{"formula": "orthorhombic TbVO3", "xc": "r²SCAN+U", "unit cell volume [Å³]": 226.0, "number of formula units Z": 4}
{"formula": "beta-ZrNBr", "xc": "rVV10", "unit cell volume (hexagonal axes, 18 atoms) [Å³]": 345.8, "volume per atom [Å³]": 19.21}
{"formula": "orthorhombic Ba1 O6 Sr1 Ti2", "sg": "Pmm2", "xc": "DFT (LDA)", "unit cell volume (10 atoms) [Å³]": 118.6, "volume per atom [Å³]": 11.86}
{"formula": "monoclinic Cu2 Ge1 S1 Se2", "sg": "Cm", "xc": "PET-OMat-S (machine-learned potential)", "unit cell volume (Z = 2) [Å³]": 253.5}
{"formula": "rhombohedral Cd1 Se1 Te1 Zn1", "sg": "R3m", "xc": "PET-OMat-S (machine-learned potential)", "unit cell volume (hexagonal axes) [Å³]": 358.0, "number of formula units Z": 3}
{"formula": "tetragonal Al1 Hf2 In1", "sg": "P4/mmm", "xc": "DFT-r2SCAN", "unit cell volume [Å³]": 79.76, "number of formula units Z": 1}
{"formula": "orthorhombic N2 Sn1 Zn1", "sg": "Pmn2_1", "xc": "SevenNet-l3i5 (machine-learned potential)", "unit cell volume [Å³]": 113.0, "number of atoms in the cell": 8}
{"formula": "trigonal Mo3 N4 Ta1", "sg": "P-3m1", "xc": "LAK", "unit cell volume (8 atoms) [Å³]": 83.98, "volume per atom [Å³]": 10.50}
{"formula": "MnNi3", "sg": "I4/mmm", "xc": "MEAM (force field)", "unit cell volume [Å³]": 180.8, "number of formula units Z": 4}
{"formula": "C15 HfNi2", "sg": "Fd-3m", "xc": "DFT-PBEsol", "unit cell volume (Z = 8) [Å³]": 319.2}
{"formula": "trigonal Pt4 S2 Se1 Te5", "sg": "P3m1", "xc": "rev-vdW-DF2", "unit cell volume [Å³]": 278.0, "number of formula units Z": 1, "volume per atom [Å³]": 23.17}
{"formula": "cubic Cu1 In4", "sg": "Pm-3m", "xc": "DFT-PBEsol", "unit cell volume (5 atoms) [Å³]": 126.9}